First-principles data

rhombohedral NpHgK₂Cl₆ (R3) was studied in r²SCAN+rVV10, where its average electron effective mass equals 41.00 m_0.